{"compound": "Cd2Rb3Cl7", "space_group": "I4/mmm", "method": "HISS+SOC", "unit cell volume (24 atoms) [Å³]": 722.2}
{"compound": "WCoSi2", "space_group": "P4/mmm", "method": "PBE", "unit cell volume (Z = 1) [Å³]": 50.95}
{"compound": "Ba4SeTe3", "space_group": "Pmmm", "method": "r2SCAN", "unit cell volume (8 atoms) [Å³]": 337.9}
{"compound": "indium sesquitelluride", "space_group": "C2/m", "method": "PBE+D3(BJ)", "unit cell volume (20 atoms) [Å³]": 616.9, "volume per atom [Å³]": 30.84}
{"compound": "manganese aluminum", "space_group": "P-1", "method": "r2SCAN", "unit cell volume [Å³]": 390.6, "number of atoms in the cell": 28}
{"compound": "Eu2GeOsO8", "space_group": "C2", "method": "r2SCAN", "unit cell volume (24 atoms) [Å³]": 304.6}
{"compound": "MnSc3S6", "space_group": "R3", "method": "r2SCAN", "unit cell volume (hexagonal axes) [Å³]": 610.8, "number of atoms in the cell": 30}
{"compound": "CrNaCs2I6", "space_group": "P-3m1", "method": "r2SCAN", "unit cell volume [Å³]": 434.2, "number of formula units Z": 1, "volume per atom [Å³]": 43.42}
{"compound": "TbH2Br", "space_group": "R-3m", "method": "rev-vdW-DF2", "unit cell volume (hexagonal axes) [Å³]": 377.0, "number of atoms in the cell": 24, "volume per atom [Å³]": 15.71}
{"compound": "ZnOsSc2", "space_group": "Fm-3m", "method": "r2SCAN", "unit cell volume [Å³]": 274.9, "number of formula units Z": 4, "volume per atom [Å³]": 17.18}
{"compound": "SnBrF3", "space_group": "P4/mbm", "method": "r2SCAN+rVV10", "unit cell volume (20 atoms) [Å³]": 408.8}
{"compound": "CaRhZn", "space_group": "Pnma", "method": "PBEsol", "unit cell volume (Z = 4) [Å³]": 223.7}
{"compound": "BiK2Rb", "space_group": "Fm-3m", "method": "PET-OMAD-S (machine-learned potential)", "unit cell volume (16 atoms) [Å³]": 640.3, "volume per atom [Å³]": 40.02}
{"compound": "InGa3P2As2", "space_group": "R3m", "method": "HSE06", "unit cell volume (hexagonal axes) [Å³]": 550.8, "number of atoms in the cell": 24}
{"compound": "Ag2BaSiSe4", "space_group": "I222", "method": "HSE06", "unit cell volume [Å³]": 425.8, "number of formula units Z": 2}
{"compound": "Pd3Hg2", "space_group": "C2/m", "method": "BEEF-vdW", "unit cell volume [Å³]": 181.8, "number of atoms in the cell": 10}
{"compound": "rhodium(VI) oxide", "space_group": "R-3c", "method": "r2SCAN", "unit cell volume (hexagonal axes, Z = 6) [Å³]": 245.5}
{"compound": "Sn2MoS3Se3", "space_group": "Cm", "method": "optB88-vdW", "unit cell volume (Z = 2) [Å³]": 441.1, "volume per atom [Å³]": 24.51}
{"compound": "SnAu8K2Ge3", "space_group": "Fmm2", "method": "PBE", "unit cell volume (56 atoms) [Å³]": 1297}
{"compound": "In2ScN3", "space_group": "Imm2", "method": "PBEsol", "unit cell volume (Z = 2) [Å³]": 180.3}
{"compound": "LiAuTe", "space_group": "Fddd", "method": "PBE+D3(BJ)", "unit cell volume (Z = 16) [Å³]": 1186}
{"compound": "BaAuNiF6", "space_group": "C2", "method": "PBEsol", "unit cell volume [Å³]": 299.3, "number of formula units Z": 2, "volume per atom [Å³]": 16.63}
{"compound": "Ni2PdCo", "space_group": "P4/mmm", "method": "PET-OMat-S (machine-learned potential)", "unit cell volume (Z = 1) [Å³]": 47.99}
{"compound": "aluminium orthophosphate", "space_group": "I-4", "method": "PBEsol", "unit cell volume [Å³]": 189.2, "number of atoms in the cell": 12}